{"formula": "Sr2Ta2O7", "sg": "#63", "xc": "DFT (PBEsol)", "volume of the unit cell (44 atoms) [Å³]": 613.7}